DFT results

r²SCAN predicts that TlSr2MoReTcO12 (space group C2/c, no. 15) (remark: the magnetic order is undecided) has a maximum local magnetic moment of 0.41 μB, a μ_0M_s of 0.04 T and a ferromagnetic stabilization energy relative to the lowest competing magnetic order of 0.0 meV per magnetic atom.

r²SCAN gives Zr2NbSb (space group Ama2) a ΔHf of -0.40 eV/atom.